With r2SCAN+U, we obtain for Ca4MnFe3O10 in P21/c (remark: without scattering by spins) a lattice thermal conductivity along a at 300 K by the Boltzmann equation in r2SCAN+U of 4.03 W/(m K), a lattice thermal conductivity along b at 300 K by the Boltzmann equation in r2SCAN+U of 3.61 W/(m K), a lattice thermal conductivity along c at 300 K by the Boltzmann equation in r2SCAN+U of 4.14 W/(m K), a lattice thermal conductivity in its best direction at 300 K by the Boltzmann equation in r2SCAN+U of 4.20 W/(m K) and a mean lattice thermal conductivity with one isotope of each element at 300 K by the Boltzmann equation in r2SCAN+U of 3.95 W/(m K).